{"formula": "chalcopyrite silver selenogallate", "xc": "AM05", "cell volume V [Å³]": 392.8, "number of formula units Z": 4}
{"formula": "Zn2MgSrF8", "sg": "Cmmm", "xc": "r2SCAN+D3(BJ)+SOC", "cell volume V [Å³]": 310.1, "number of formula units Z": 2, "volume per atom [Å³]": 12.92}
{"formula": "Al4NiSr", "sg": "Pmma", "xc": "r²SCAN", "cell volume V [Å³]": 228.7, "number of formula units Z": 2}
{"formula": "Sr2CdO3", "sg": "C2/c", "xc": "r²SCAN", "cell volume V (Z = 4) [Å³]": 376.6, "volume per atom [Å³]": 15.69}
{"formula": "Al3NiTi2", "sg": "P6_3/mmc", "xc": "r²SCAN", "remark": "doubtful", "cell volume V (12 atoms) [Å³]": 177.9}
{"formula": "sphalerite-type cadmium(II) selenide", "xc": "r²SCAN", "cell volume V (Z = 4) [Å³]": 230.6}
{"formula": "cubic perovskite caesium lead chloride", "xc": "vdW-DF3-opt2", "cell volume V [Å³]": 179.1, "number of atoms in the cell": 5}
{"formula": "Re3Ta2", "sg": "R-3m", "xc": "r²SCAN", "cell volume V (hexagonal axes, 15 atoms) [Å³]": 238.6, "volume per atom [Å³]": 15.91}
{"formula": "Pb7Si3C4", "sg": "R3m", "xc": "PBEsol", "cell volume V (hexagonal axes) [Å³]": 906.8, "number of formula units Z": 3}
{"formula": "palladium monogermanide", "sg": "P4/nmm", "xc": "r²SCAN", "cell volume V (Z = 2) [Å³]": 62.84}
{"formula": "Cu2TaTi", "sg": "P-6m2", "xc": "r²SCAN", "cell volume V (4 atoms) [Å³]": 59.13}
{"formula": "CuAu-ordered Ga2SbAs", "xc": "LDA", "cell volume V [Å³]": 99.65, "number of formula units Z": 1, "volume per atom [Å³]": 24.91}
{"formula": "VHf2TiO8", "sg": "C222", "xc": "CHGNet 0.3.0 (machine-learned potential)", "cell volume V (24 atoms) [Å³]": 310.3}
{"formula": "In2AlP2Bi", "sg": "P-3m1", "xc": "PET-MAD-S 1.6 (machine-learned potential)", "cell volume V (6 atoms) [Å³]": 133.9}
{"formula": "NbZn2Ga", "sg": "P4/mmm", "xc": "r²SCAN", "cell volume V [Å³]": 59.88, "number of atoms in the cell": 4}
{"formula": "Zn4BeS3Se2", "sg": "R3m", "xc": "MACE-MPA-0 (machine-learned potential)", "cell volume V (hexagonal axes) [Å³]": 613.7, "number of formula units Z": 3, "volume per atom [Å³]": 20.46}
{"formula": "nickel(IV) oxide", "sg": "P6_3mc", "xc": "vdW-DF-cx", "remark": "doubtful: it relaxed to a cell whose proportions differ from the given one's by over 8%", "cell volume V [Å³]": 57.37, "number of atoms in the cell": 6}
{"formula": "NiAs-type AlAs", "sg": "P63/mmc", "xc": "r²SCAN", "cell volume V [Å³]": 72.30, "number of atoms in the cell": 4}
{"formula": "VNaSe2", "sg": "P2/c", "xc": "PBE", "cell volume V (Z = 2) [Å³]": 168.3}
{"formula": "magnesium zirconium trioxide", "sg": "R3c", "xc": "r2SCAN+U", "cell volume V (hexagonal axes) [Å³]": 344.7, "number of atoms in the cell": 30, "volume per atom [Å³]": 11.49}
{"formula": "Cs2AgPbBr2Cl4", "sg": "I4/mmm", "xc": "r2SCAN+rVV10", "cell volume V (20 atoms) [Å³]": 633.0}
{"formula": "HfScY", "sg": "I4mm", "xc": "PBEsol", "cell volume V [Å³]": 149.1, "number of formula units Z": 2}
{"formula": "Al2In3NAs4", "sg": "R3m", "xc": "PET-MAD-S 1.6 (machine-learned potential)", "cell volume V (hexagonal axes) [Å³]": 701.3, "number of formula units Z": 3}
{"formula": "cesium hexachlororhenate(IV)", "sg": "Fm-3m", "xc": "r2SCAN+rVV10", "cell volume V [Å³]": 1051, "number of atoms in the cell": 36}
{"formula": "MgB2O4", "sg": "Pbcn", "xc": "r²SCAN", "cell volume V [Å³]": 271.9, "number of formula units Z": 4, "volume per atom [Å³]": 9.710}
{"formula": "AlGaInN3", "sg": "Cm", "xc": "SevenNet-0 (machine-learned potential)", "cell volume V (Z = 4) [Å³]": 304.4, "volume per atom [Å³]": 12.68}
{"formula": "ZnS", "sg": "P3m1", "xc": "Stillinger-Weber (force field)", "cell volume V (Z = 16) [Å³]": 632.0}
{"formula": "HgZnAg2Pd4", "sg": "P4/mmm", "xc": "rMS-RPBEl", "cell volume V [Å³]": 127.3, "number of formula units Z": 1}
{"formula": "Sc3BiSe4TeS", "sg": "Cm", "xc": "rev-vdW-DF2", "cell volume V (20 atoms) [Å³]": 514.1}
{"formula": "Ni2CoMo2Si4", "sg": "Imm2", "xc": "r²SCAN", "cell volume V [Å³]": 249.2, "number of atoms in the cell": 18, "volume per atom [Å³]": 13.84}
{"formula": "wurtzite indium monophosphide", "sg": "P6_3mc", "xc": "r2SCAN+D4", "cell volume V [Å³]": 102.0, "number of atoms in the cell": 4, "volume per atom [Å³]": 25.51}
{"formula": "cadmium metagermanate", "sg": "R-3c", "xc": "MACE-MPA-0 (machine-learned potential)", "cell volume V (hexagonal axes) [Å³]": 322.9, "number of formula units Z": 6}